First-principles data

chalcopyrite FeAgSe₂ was studied in OFR2, where its spin contribution to the Fe magnetic moment equals 3.17 Bohr magnetons.